ScMn2Ga in Pmmn was studied in r2SCAN meta-GGA, where its net moment equals 0.00 μB/formula unit.
rhombohedral HfVCSi in R3m was studied in r2SCAN+D3(BJ) (remark: another spin order may be lower), where its total spin moment equals 0.87 μB per formula unit.
tetragonal LaNiNH<sub>2</sub> in P4/mmm was studied in r2SCAN meta-GGA, where its magnetic moment equals 0.00 μB per formula unit.
Within r2SCAN meta-GGA, Mg2NiH4 in P-421c is found to have a magnetic moment of 0.00 μB/formula unit.
Within r2SCAN meta-GGA, cubic scandium(III) nitride is found to have a net moment per formula unit of 0.00 μB.
Within r2SCAN+rVV10, orthorhombic Sb<sub>2</sub>S<sub>3</sub> (antimony(III) sulfide) in Pnn2 is found to have a magnetic moment per formula unit of 0.00 μB.
PdPb5Bi4 in I4/m was studied in DFT (PBE), where its net magnetic moment equals 0.00 μB/formula unit.
Within HSE06 hybrid DFT, LiVC2O6 in R-3 (remark: another spin order may be lower) is found to have a net moment of 2.0 μB/formula unit.
Within r2SCAN meta-GGA, tetragonal Ca<sub>5</sub>InSi<sub>2</sub> in I4/mcm is found to have a net magnetic moment of 0.00 μB per formula unit.
hexagonal ThHg<sub>2</sub> in P6<sub>3</sub>/mmc was studied in r2SCAN meta-GGA, where its total magnetic moment equals 0.00 μB per formula unit.
Within r2SCAN+D3(BJ), trigonal VSnS<sub>3</sub>Se in P3m1 (remark: another spin order may be lower) is found to have a net magnetic moment of 1.03 μB per formula unit.
Within r2SCAN+rVV10, orthorhombic Ca<sub>5</sub>P<sub>3</sub> in Cmcm (remark: the magnetic order is undecided) is found to have a total magnetic moment of 0.90 μB per formula unit.
Within HSE03, rutile-type cobalt difluoride is found to have a net moment of 0.00 μB/formula unit.
Within r2SCAN meta-GGA, cubic Y<sub>15</sub>MoAu<sub>16</sub> in Fm-3m is found to have a magnetic moment of 2.71 μB/formula unit.
Within HSE06 hybrid DFT, orthorhombic BiInSe in Pnma is found to have a total spin moment of 0.00 μB per formula unit.
tetragonal FeGa<sub>3</sub> (iron trigallide) in P4<sub>2</sub>/mnm was studied in r2SCAN meta-GGA, where its total magnetic moment per formula unit equals 0.00 μB.
Within r2SCAN+U, monoclinic FrGdW<sub>2</sub>O<sub>8</sub> in C2/c is found to have a magnetic moment of 0.00 μB per formula unit.
Within r2SCAN meta-GGA, orthorhombic La<sub>2</sub>EuPt<sub>3</sub>Pb<sub>3</sub> in Amm2 is found to have a total spin moment per formula unit of 0.00 μB.
monoclinic Li<sub>2</sub>SnGeO<sub>4</sub> in Cm was studied in DFT (PBEsol), where its magnetic moment equals 0.00 μB/formula unit.
orthorhombic WMnP in Pnma was studied in r2SCAN meta-GGA, where its total spin moment equals 0.00 μB/formula unit.
Within HSEsol, Ni2MnFe in C2 (remark: another spin order may be lower) is found to have a total magnetic moment of 8.22 μB per formula unit.
orthorhombic La<sub>3</sub>In<sub>2</sub> in Immm was studied in r2SCAN meta-GGA, where its net moment equals 0.00 μB/formula unit.
Within OFR2, tetragonal MoMnNi<sub>2</sub> in I4/mmm (remark: doubtful; other calculations of this phase find no net moment) is found to have a total spin moment per formula unit of 2.13 μB.
Within r2SCAN+rVV10, orthorhombic Zn<sub>3</sub>O<sub>2</sub>(CO<sub>3</sub>) in Pbam is found to have a total magnetic moment per formula unit of 0.00 μB.
Within r2SCAN meta-GGA, tetragonal Ba<sub>5</sub>LaRu<sub>2</sub>Nb<sub>8</sub>O<sub>30</sub> in P4/m is found to have a magnetic moment of 0.00 μB per formula unit.
orthorhombic Co<sub>4</sub>Pt<sub>3</sub>Ni in Immm was studied in HSE06 hybrid DFT, where its magnetic moment equals 10.25 μB per formula unit.
Within DFT (PBEsol), orthorhombic SmAuGe in Cmc2<sub>1</sub> is found to have a total spin moment of 0.00 μB per formula unit.
Within r2SCAN meta-GGA, triclinic Al<sub>5</sub>Ge<sub>2</sub>O<sub>4</sub>(AsO<sub>4</sub>)<sub>5</sub> in P1 is found to have a net moment per formula unit of 0.00 μB.
Within r2SCAN+U, monoclinic La<sub>4</sub>CuCoO<sub>8</sub> in C2/m (remark: the magnetic order is undecided) is found to have a total magnetic moment of 0.00 μB per formula unit.
Within r2SCAN+D3(BJ), orthorhombic Mo<sub>2</sub>TaVSe<sub>8</sub> in Pmm2 (remark: another spin order may be lower) is found to have a total magnetic moment of 0.86 μB per formula unit.
Within r2SCAN meta-GGA, Sc3Co3Zn8 in Immm is found to have a net moment of 4.52 μB/formula unit.
Within DFT (PBEsol), ZnMoO4·H2O in P-1 is found to have a total magnetic moment of 0.00 μB per formula unit.